Computed values

RaSr2CoO5 [I4/mcm] / HSE06 hybrid DFT / calculated band-gap energy 1.55 eV
SrNiAuSn₂ [P4/nmm, no. 129] / r2SCAN meta-GGA / average Sr Bader charge 1.40 e / average Ni Bader charge -0.63 e / average Au Bader charge -0.85 e / average Sn Bader charge 0.04 e
Pb₂Bi₂O₇ [Cm, no. 8] / r2SCAN meta-GGA / hole effective mass at 11° from the a* axis 2.0 m0 / mh* along b 2.3 m0 / hole effective mass at 11 degrees from the crystallographic c direction 3.8 m0
hexagonal zirconium(0001) deposited on CrVO4-type indium vanadate (010) / r2SCAN+rVV10 (remark: this method failed a lab check: work of separation) / ideal work of separation 4.04 J/m²